Ba3Dy2P4S16 [Pbcn] by vdW-DF2 => unit cell volume (100 atoms) 2703 Å³
TaSbV₂O₁₀ [P4] by PBEsol => unit cell volume 177.6 Å³, number of atoms in the cell 14
CaLaAgHgO₄ [P2/c] by r²SCAN => volume of the conventional unit cell (Z = 2) 293.4 Å³
Ga2SnTe [I-42d] by r2SCAN+rVV10 => volume of the conventional unit cell (Z = 4) 471.5 Å³, volume per atom 29.47 Å³
CrTiCN [Cm] by PBEsol => unit cell volume 71.78 Å³, number of atoms in the cell 8
Al2Tl2TeSe3 [P3m1] by MACE-MPA-0 (machine-learned potential) => unit cell volume 207.3 Å³, number of atoms in the cell 8
CuSiAsSe [R3m] by PBEsol => unit cell volume (hexagonal axes) 244.7 Å³, number of formula units Z 3
MgScCu₂Ga₂ [P-3m1] by PBEsol => cell volume (Z = 1) 94.22 Å³
Sr₄Sb₂O [I4/mmm] by r2SCAN+rVV10 => volume of the conventional unit cell 466.1 Å³, number of formula units Z 2, volume per atom 33.29 Å³
MgTiO₂ [P6₃/mmc] by r²SCAN => volume of the unit cell 74.80 Å³, number of atoms in the cell 8, volume per atom 9.350 Å³
La₂ZrS₅ [Pnma] by revPBE => conventional cell volume (Z = 4) 726.4 Å³
BaPbTi₂O₆ [Amm2] by r²SCAN => volume of the unit cell 256.2 Å³, number of formula units Z 2
Ca₅Si₂N₆ [C2/c] by HSE06 => unit-cell volume (52 atoms) 736.8 Å³
Ca2Nb2O7 [C2/m] by PBEsol => unit cell volume 348.6 Å³, number of formula units Z 2
ordered Cd₀.₈Hg₀.₂O [I4/m] by PBEsol => volume of the unit cell 265.9 Å³, number of atoms in the cell 20
Pd₂AgHg [P4/mmm] by r²SCAN => cell volume 66.96 Å³, number of formula units Z 1
ordered Cs₀.₅Rb₀.₅KAuBi [Pm] by r²SCAN => cell volume V (8 atoms) 313.8 Å³
Sc₃RhNi₂ [P4/mmm] by PBEsol => volume of the conventional unit cell (Z = 1) 93.33 Å³
La₃RuZn [P-1] by r²SCAN => volume of the unit cell 283.6 Å³, number of formula units Z 2, volume per atom 28.36 Å³
Ag₂InSbO₆ [Fmmm] by r2SCAN+rVV10 => unit cell volume 516.4 Å³, number of atoms in the cell 40
CuPt-ordered InAs₀.₅Sb₀.₅ [R3m] by PBEsol => unit cell volume (hexagonal axes) 377.0 Å³, number of atoms in the cell 12
CdIn₂SnAs₄ [I-42m] by HSE06+D3 => cell volume V 435.7 Å³, number of formula units Z 2
C₁₂H₁₈O₇ [P-1] by r2SCAN+rVV10 => unit-cell volume 647.5 Å³, number of atoms in the cell 74, volume per atom 8.750 Å³
Sr2Pt8Ge [Amm2] by r²SCAN => unit cell volume 419.3 Å³, number of formula units Z 2
Ta₄Ru₂NiAl₉ [P4mm] by BEEF-vdW => unit cell volume 247.1 Å³, number of formula units Z 1
Ru₁₁Si₅ [Pm-3m] by MACE-MPA-0 (machine-learned potential) => cell volume V 212.4 Å³, number of atoms in the cell 16
Rb2LiScSb2 [P-4m2] by r²SCAN => volume of the conventional unit cell 204.0 Å³, number of atoms in the cell 6
TiMoC₂ [I4₁/amd] by PBEsol => unit cell volume (Z = 4) 159.0 Å³
HfWZr₂Si₄ [Pmm2] by HSE06 => volume of the conventional unit cell 137.4 Å³, number of formula units Z 1
YAl₂N₃ [Cmc2₁] by r²SCAN => cell volume 297.8 Å³, number of formula units Z 4
La₃CuO₂S₃ [Pnma] by r2SCAN+rVV10 => volume of the conventional unit cell 686.5 Å³, number of formula units Z 4
Sr2MgLi [P4mm] by PET-OMAD-S (machine-learned potential) => unit-cell volume 142.8 Å³, number of atoms in the cell 4